Simulation summary

formula & space group & method & result \\
\hline
KScTe$_2$ & R$\bar{3}$m & DFT (PBEsol) & unit cell volume (hexagonal axes, 12 atoms) 376.8 Å³; volume per atom 31.40 Å³ \\
PbPtS$_3$ & Pnma & r2SCAN+rVV10 & conventional cell volume (20 atoms) 414.0 Å³ \\
As$_2$Ge$_2$Na & R$\bar{3}$m & r2SCAN+rVV10 & conventional cell volume (hexagonal axes, Z = 3) 326.1 Å³; volume per atom 21.74 Å³ \\
InGa3TeSeS2 & P3m1 & r2SCAN+D3(BJ)-ATM & conventional cell volume 206.2 Å³; number of atoms in the cell 8; volume per atom 25.77 Å³ \\
Bi$_2$NiPd & P$\bar{3}$m1 & DFT (r2SCAN) & unit cell volume 83.76 Å³; number of atoms in the cell 4 \\
AgCu$_2$O$_4$ & Imma & DFT (PBEsol) & unit cell volume (Z = 4) 350.9 Å³ \\
Fe2Co & P-3m1 & DFT (r2SCAN) & conventional cell volume (Z = 2) 68.51 Å³; volume per atom 11.42 Å³ \\
B82 InNi$_2$ & - & DFT (r2SCAN) & unit cell volume (Z = 2) 81.91 Å³ \\
FeB-type HfSi & Pnma & PBE+D3 & cell volume V (Z = 4) 133.2 Å³ \\
NaLi3Br4 & Pm-3m & PET-OMAD-S (machine-learned potential) & unit cell volume (8 atoms) 172.9 Å³; volume per atom 21.61 Å³ \\
Fe$_2$I$_2$O$_5$Sr$_3$ & I4/mmm & DFT (r2SCAN) & unit cell volume 456.7 Å³; number of atoms in the cell 24 \\
scheelite LuNbO$_4$ & - & hybrid DFT (HSE06) & unit cell volume (24 atoms) 287.7 Å³ \\
monoclinic Dy2O3 & C2/m & hybrid DFT (HSE06) & cell volume V (30 atoms) 410.4 Å³; volume per atom 13.68 Å³ \\
Pb2OFI & Cmme & DFT (PBEsol) & unit cell volume (Z = 4) 462.8 Å³; volume per atom 23.14 Å³ \\
MoPt$_2$ & Immm & DFT (r2SCAN) & volume of the conventional unit cell (6 atoms) 90.66 Å³ \\
AuCa$_2$N & R$\bar{3}$m & DFT (r2SCAN) & cell volume V (hexagonal axes) 241.9 Å³; number of atoms in the cell 12; volume per atom 20.16 Å³ \\